DFT results

Formula & Symmetry & Theory & Result & experiment \\
\hline
rhombohedral Hf1 K4 Pu3 S8 & R-3m & r2SCAN+rVV10 & energy above hull 9 meV/atom; cohesive energy 4.79 eV/atom; states at Fermi level 0.52 per eV per atom; unenhanced Sommerfeld coefficient 19.7 mJ/(mol K²); density 5.35 g/cm³; formation energy with spin-orbit coupling -1.884 eV/atom & - \\
orthorhombic N4 Si1 Zr2 & Fddd & PET-MAD, harmonic, on a structure that the potential relaxed and DFT didn't & ratio of the lowest phonon gap's upper edge to its lower (1 if there is no gap) by a learned potential 1; zero-point energy by a learned potential 84.0 meV per atom; vibrational entropy at 298 K by a learned potential 102.9 J/(mol K) & - \\
Hf16Nb17Ge15 & Cm & a learned potential, harmonic, at constant volume, without any electrons' part, on a structure that the potential relaxed and DFT didn't & harmonic heat capacity at 298 K by a learned potential 1123 J/(mol K) & - \\
tetragonal Au1 Hf2 Ni2 & P4/mbm & PBEsol+DMFT & electronic heat capacity coefficient γ 6.230 mJ/(mol K²) & - \\
monoclinic Fe1 Ni1 Sb4 & P2/m & r2SCAN+DMFT at 600 K with a fixed double counting & magnetic ions' share of the states at the poorer edge of the gap by DMFT, taken as 0 if there is no gap or a wide band sets it 0.00 %; electronic heat capacity coefficient by DMFT 22.26 mJ/(mol K²) & - \\
V2AlC MAX phase & P63/mmc & PBEsol+DMFT & electronic heat capacity coefficient γ 7.196 mJ/(mol K²) & Sommerfeld coefficient 9.08 mJ/(mol K²) (MAX phase, low-temperature heat capacity) \\
YAgZn10 & Pmmm & r2SCAN & energy above hull 92 meV/atom; cohesive energy 1.95 eV/atom; states at Fermi level 0.28 per eV per atom; unenhanced Sommerfeld coefficient 8.0 mJ/(mol K²); density 7.28 g/cm³ & - \\
Sc2IO6 & P42/mnm & r2SCAN & energy above hull 71 meV/atom; cohesive energy 5.13 eV/atom; states at Fermi level 0.33 per eV per atom; unenhanced Sommerfeld coefficient 6.93 mJ/(mol K²); density 4.74 g/cm³; formation energy with spin-orbit coupling -2.188 eV/atom & - \\